When LaRh2Si2 in I4/mmm is calculated with r²SCAN, the ρ_a(300 K) is 33 μΩ-cm and the ρ (I ∥ c) at 300 K is 15 μΩ-cm.

We ran r²SCAN on La3Pd4Si4 in Immm and found that its ρ_a(300 K) is 55 μΩ-cm, its 300 K resistivity in the b direction is 63 μΩ-cm and its ρ (I ∥ c) at 300 K is 100 μΩ-cm.

We ran PBEsol + spin-orbit coupling on YAu2 in I4/mmm and found that its ρ_a(300 K) is 12 μΩ-cm and its ρ (I ∥ c) at 300 K is 11 μΩ-cm.

We ran r²SCAN on Ba3Al2Sn2 in Immm and found that its ρ_a(300 K) is 52 μΩ-cm, its 300 K resistivity in the b direction is 93 μΩ-cm and its ρ (I ∥ c) at 300 K is 780 μΩ-cm.

When BaAg2 in P6/mmm is calculated with r²SCAN, the ρ_a(300 K) is 12 μΩ-cm and the ρ (I ∥ c) at 300 K is 22 μΩ-cm.

We ran PBEsol + spin-orbit coupling on Hf2Si in I4/mcm and found that its ρ_a(300 K) is 35 μΩ-cm and its ρ (I ∥ c) at 300 K is 14 μΩ-cm.

We ran PBEsol + spin-orbit coupling on ZrTaC2 in R-3m and found that its ρ_a(300 K) is 16 μΩ-cm and its ρ (I ∥ c) at 300 K is 14 μΩ-cm.

When YNiBC in P4/nmm is calculated with r²SCAN, the ρ_a(300 K) is 16 μΩ-cm and the ρ (I ∥ c) at 300 K is 19 μΩ-cm.

We ran PBEsol + spin-orbit coupling on LaPtGe in I4_1md and found that its ρ_a(300 K) is 140 μΩ-cm and its ρ (I ∥ c) at 300 K is 120 μΩ-cm.

We ran PBEsol + spin-orbit coupling on Hf2V3Co in R-3m and found that its ρ_a(300 K) is 48 μΩ-cm and its ρ (I ∥ c) at 300 K is 39 μΩ-cm.

When hcp Mg in P63/mmc is calculated with r²SCAN, the ρ_a(300 K) is 4.4 μΩ-cm and the ρ (I ∥ c) at 300 K is 3.7 μΩ-cm. Experiment gives it a resistivity of 4.5 μΩ cm (hexagonal, single crystal, in the basal plane, 298 K) and a resistivity of 3.94 μΩ cm (single crystal, along c, 300 K).

When Ni2Pd in I4/mmm is calculated with PBEsol, the ρ_a(300 K) is 2.7 μΩ-cm and the ρ (I ∥ c) at 300 K is 3.1 μΩ-cm.

When MgPd5P in P4/mmm is calculated with r²SCAN, the ρ_a(300 K) is 13 μΩ-cm and the ρ (I ∥ c) at 300 K is 8.8 μΩ-cm.

We ran r²SCAN on Ti6Si2B in P-62m and found that its ρ_a(300 K) is 65 μΩ-cm and its ρ (I ∥ c) at 300 K is 13 μΩ-cm.

We ran r²SCAN on Pd2Sn in Pnma and found that its ρ_a(300 K) is 19 μΩ-cm, its 300 K resistivity in the b direction is 16 μΩ-cm and its ρ (I ∥ c) at 300 K is 24 μΩ-cm.

When TaNb2Mo3 in P4/mmm is calculated with PBEsol + spin-orbit coupling, the ρ_a(300 K) is 4.3 μΩ-cm and the ρ (I ∥ c) at 300 K is 5.5 μΩ-cm.